DFT results

Calculations on double perovskite NbLuBa2O6 with r²SCAN yield an electron effective mass for density of states calculations of 4.9 m0, a conduction band effective density of states Nc at 300 K of 2.7e+20 cm⁻³, a gap to the next-higher conduction band of 0.00 eV, a hole eff. mass of 1.7 m0, a hole DOS mass mdh of 6.0 m0 and a Nv at 300 K of 3.6e+20 cm⁻³.
With PBEsol, we obtain for GaAl3Sc4O12 [P-1, triclinic] a vt (polycrystal) of 4.946 km/s and a Debye temperature derived from elastic moduli of 776.0 K.
Calculations on ZnCoMn2 [P4mm, tetragonal] with r²SCAN yield an incompressibility of 109 GPa.
With rVV10, we obtain for ReNb2WSe8 [Pmm2] a volume per atom of 21.9 Å^3/atom.
With r²SCAN+rVV10, we obtain for Ce4B4I5 [C2/m, monoclinic] an electron effective mass for density of states calculations of 2.2 m0, a conduction band effective density of states Nc at 300 K of 8.2e+19 cm⁻³, a spacing of the two lowest conduction bands in the spin channel of the CBM of 0.12 eV, a hole eff. mass of 0.28 m0, a hole DOS mass mdh of 2.8 m0 and a Nv at 300 K of 1.2e+20 cm⁻³.
With TM, we obtain for LaBi [P4/mmm] (at 1.5 GPa) (remark: doubtful) an average band velocity magnitude at EF of 3.629 10⁵ m/s.
With r²SCAN+rVV10, we obtain for Cu2FrCl6 [C2/m, monoclinic] a maximum local spin magnetic moment μ_spin within a sphere of 0.29 μB.
Calculations on a random solid solution of NixMg1−xTa2O6 (x = 0.5) [P42/mnm, tetragonal] with r²SCAN+U yield a mean nearest-neighbour Ni–O distance of 2.09 angstrom and a mean nearest-neighbour Mg–O distance of 2.09 angstrom.